| Compound | Space group | Functional | Result |
|---|---|---|---|
| Zn2Sn3O5 | I4/mmm | PBEsol | volume of the conventional unit cell (20 atoms) 306.7 Å³ |
| Pt2BC2 | I4/mmm | PBEsol | volume of the conventional unit cell (10 atoms) 103.3 Å³ |
| ScB3N4 | P-6m2 | rVV10 | volume of the conventional unit cell 91.26 Å³; number of formula units Z 1 |
| wurtzite zinc oxide | - | r2SCAN | volume of the conventional unit cell 47.24 Å³; number of atoms in the cell 4; volume per atom 11.81 Å³ |
| HfTa3Si4 | Pm | PET-OMAD-S (machine-learned potential) | volume of the conventional unit cell 123.4 Å³; number of formula units Z 1 |
| Al3CuZr3Si2 | P-62m | PET-MAD-S 1.6 (machine-learned potential) | volume of the conventional unit cell (Z = 1) 149.3 Å³; volume per atom 16.58 Å³ |
| NaIn3As2S2 | P-4m2 | PET-MAD-S 1.6 (machine-learned potential) | volume of the conventional unit cell (8 atoms) 221.3 Å³ |
| La2Cu2SbP | P-6m2 | PBEsol | volume of the conventional unit cell (6 atoms) 130.0 Å³ |